DFT results

## stannite Cu2HgSiTe4 (0 0 1) surface (space group I-42m)
RPBE results
adsorption energy of CO by RPBE: -0.46 eV